## Ag2CuAsS4 (I-4), Ag vacancy, site 2c at 0 0.5 0.25
HSE06 results
E(0/-1) - E<sub>VBM</sub>: 0.10 eV
E<sub>CBM</sub> - E(0/-1): 1.24 eV